First-principles data

With r2SCAN, we obtain for monoclinic NaLiSb2S4 in C2, monoclinic a number of electrons in occupied 5s states per Sb atom of 1.8, a centre of gravity of the occupied Sb 5s states with respect to the top of the valence band of -8.72 eV, a number of electrons in occupied 5p states per Sb atom of 2.4, a number of electrons in occupied 3p states per S atom of 4.8 and a centre of gravity of the occupied S 3p states with respect to the top of the valence band of -2.90 eV. With r2SCAN, we obtain for tetragonal NaGdOSe in I-4m2, tetragonal a number of electrons in occupied 4p states per Se atom of 5.1 and a centre of gravity of the occupied Se 4p states with respect to the top of the valence band of -1.50 eV. Calculations on hexagonal ScCuIn in P-6m2, hexagonal with r2SCAN yield a number of electrons in occupied 3d states per Sc atom of 1.8, a centre of gravity of the occupied Sc 3d states with respect to the Fermi energy of -1.81 eV, a number of electrons in occupied 3d states per Cu atom of 9.7, a centre of gravity of the occupied Cu 3d states with respect to the Fermi energy of -3.14 eV, a number of electrons in occupied 5s states per In atom of 1.2 and a centre of gravity of the occupied In 5s states with respect to the Fermi energy of -6.15 eV. With r²SCAN+rVV10, we obtain for monoclinic UCl3F in C2/m, monoclinic a number of electrons in occupied 2p states per F atom of 5.4 and a centre of gravity of the occupied F 2p states with respect to the top of the valence band of -5.60 eV. With r²SCAN+rVV10, we obtain for Pb2O3 in Cmcm a number of electrons in occupied 6s states per Pb atom of 1.4, a centre of gravity of the occupied Pb 6s states with respect to the top of the valence band of -6.32 eV, a number of electrons in occupied 6p states per Pb atom of 0.9, a centre of gravity of the occupied Pb 6p states with respect to the top of the valence band of -3.36 eV, a number of electrons in occupied 2p states per O atom of 4.9 and a centre of gravity of the occupied O 2p states with respect to the top of the valence band of -2.39 eV. With r2SCAN, we obtain for rhombohedral Mg2Pd4SnSb in R-3m, rhombohedral a number of electrons in occupied 5s states per Sb atom of 1.6, a centre of gravity of the occupied Sb 5s states with respect to the Fermi energy of -10.21 eV, a number of electrons in occupied 5p states per Sb atom of 3.8 and a centre of gravity of the occupied Sb 5p states with respect to the Fermi energy of -4.22 eV. Calculations on SrAg2ZnGa in Imm2 with r2SCAN yield a number of electrons in occupied 4d states per Ag atom of 9.8, a centre of gravity of the occupied Ag 4d states with respect to the Fermi energy of -5.03 eV, a number of electrons in occupied 3d states per Zn atom of 10, a centre of gravity of the occupied Zn 3d states with respect to the Fermi energy of -7.43 eV, a number of electrons in occupied 4s states per Ga atom of 1.6 and a centre of gravity of the occupied Ga 4s states with respect to the Fermi energy of -5.96 eV. Calculations on monoclinic C10H14O4Pd in P21/c, monoclinic with r²SCAN+rVV10 yield a number of electrons in occupied 4d states per Pd atom of 8.6, a centre of gravity of the occupied Pd 4d states with respect to the top of the valence band of -1.74 eV, a number of electrons in occupied 1s states per H atom of 0.6, a centre of gravity of the occupied H 1s states with respect to the top of the valence band of -5.48 eV, a number of electrons in occupied 2p states per C atom of 2.7 and a centre of gravity of the occupied C 2p states with respect to the top of the valence band of -5.37 eV. With r2SCAN, we obtain for Ti2Pd8Zn in C2/m a number of electrons in occupied 3d states per Ti atom of 2.6, a centre of gravity of the occupied Ti 3d states with respect to the Fermi energy of -2.68 eV, a number of electrons in occupied 4d states per Pd atom of 9.3, a centre of gravity of the occupied Pd 4d states with respect to the Fermi energy of -3.19 eV, a number of electrons in occupied 3d states per Zn atom of 10 and a centre of gravity of the occupied Zn 3d states with respect to the Fermi energy of -7.16 eV. With r2SCAN, we obtain for orthorhombic Ti5MnFe6 in Immm, orthorhombic a number of electrons in occupied 3d states per Ti atom of 3.0, a centre of gravity of the occupied Ti 3d states with respect to the Fermi energy of -1.93 eV, a number of electrons in occupied 3d states per Mn atom of 5.7, a centre of gravity of the occupied Mn 3d states with respect to the Fermi energy of -2.17 eV, a number of electrons in occupied 3d states per Fe atom of 6.9 and a centre of gravity of the occupied Fe 3d states with respect to the Fermi energy of -2.13 eV. With r2SCAN, we obtain for monoclinic VNi4Ge in C2/m, monoclinic a number of electrons in occupied 4p states per Ge atom of 3.3 and a centre of gravity of the occupied Ge 4p states with respect to the Fermi energy of -4.87 eV. Calculations on orthorhombic YRhCu in Cmcm, orthorhombic with r2SCAN yield a number of electrons in occupied 4d states per Y atom of 2.0, a centre of gravity of the occupied Y 4d states with respect to the Fermi energy of -2.47 eV, a number of electrons in occupied 4d states per Rh atom of 8.5, a centre of gravity of the occupied Rh 4d states with respect to the Fermi energy of -2.33 eV, a number of electrons in occupied 3d states per Cu atom of 9.7 and a centre of gravity of the occupied Cu 3d states with respect to the Fermi energy of -2.92 eV. With r2SCAN, we obtain for hexagonal UIrGa in P-62m, hexagonal a number of electrons in occupied 6d states per U atom of 2.8, a centre of gravity of the occupied U 6d states with respect to the Fermi energy of -3.13 eV, a number of electrons in occupied 5f states per U atom of 2.9, a centre of gravity of the occupied U 5f states with respect to the Fermi energy of -0.96 eV, a number of electrons in occupied 5d states per Ir atom of 7.8 and a centre of gravity of the occupied Ir 5d states with respect to the Fermi energy of -3.22 eV. With r2SCAN, we obtain for KAsTeO6 in P312 a number of electrons in occupied 5s states per Te atom of 0.8, a centre of gravity of the occupied Te 5s states with respect to the top of the valence band of -9.17 eV, a number of electrons in occupied 5p states per Te atom of 1.3, a centre of gravity of the occupied Te 5p states with respect to the top of the valence band of -4.73 eV, a number of electrons in occupied 2p states per O atom of 5.0 and a centre of gravity of the occupied O 2p states with respect to the top of the valence band of -1.87 eV. With r2SCAN, we obtain for orthorhombic Tl3WO7 in Cmcm, orthorhombic a number of electrons in occupied 2p states per O atom of 4.8 and a centre of gravity of the occupied O 2p states with respect to the Fermi energy of -4.16 eV. Calculations on Ba2Sr3Al5Ge in P-6m2 with r2SCAN yield a number of electrons in occupied 4p states per Ge atom of 4.2 and a centre of gravity of the occupied Ge 4p states with respect to the Fermi energy of -1.04 eV.